Calculated properties

At the LDA level, monoclinic Fe4B3 (space group C2/c) shows a D(E) averaged from about 0.4 eV below to about 0.4 eV above E_F of 0.635 states/eV per atom, a spin polarization near the Fermi level of -32.96 % and a largest local magnetic moment (spin contribution) of 1.859 μB. According to HSE06, tetragonal Sc4Mn4Pb3Si (space group I4mm) has a D(E) averaged from about 0.4 eV below to about 0.4 eV above E_F of 0.325 states/eV per atom, a spin polarization near the Fermi level of -41.82 %, a largest local magnetic moment (spin contribution) of 4.278 μB and a formation energy referenced to the P4/nmm phases of ScMnPb and ScMnSi of 34.54 meV/atom. At the LDA level, rhombohedral HfScZnAl3 (space group R3m) shows a D(E) averaged from about 0.4 eV below to about 0.4 eV above E_F of 0.624 states/eV per atom and a formation energy referenced to the R-3m phases of Sc2ZnAl3 and Hf2ZnAl3 of 20.35 meV/atom. According to HSE06, NiCu2Al (space group I4/mmm) has a D(E) averaged from about 0.4 eV below to about 0.4 eV above E_F of 0.313 states/eV per atom, a Hill-averaged shear modulus G_H of 46.49 GPa, a VRH Young's modulus of 126.2 GPa, an elastic constant C11 of 175.4 GPa, an elastic constant C12 of 156.5 GPa and an elastic constant C13 of 119.0 GPa. At the HSE06 level, B on the C site (BC) (site 3 of 3) in rhombohedral TaNbW2C3 (space group R3m) (1 in 12) shows a D(E) averaged from about 0.4 eV below to about 0.4 eV above E_F of 0.334 states/eV per atom. At the HISS level, Ni substituting for Pt in HfRhPtZn (space group I-4m2) (1 in 8) shows a D(E) averaged from about 0.4 eV below to about 0.4 eV above E_F of 0.220 states/eV per atom. At the HSE06 level, theta-TaN (space group P-6m2) shows a D(E) averaged from about 0.4 eV below to about 0.4 eV above E_F of 0.025 states/eV per atom. According to LDA, tetragonal Ba3CaTa4Ir4 (space group I4mm) has a D(E) averaged from about 0.4 eV below to about 0.4 eV above E_F of 0.835 states/eV per atom.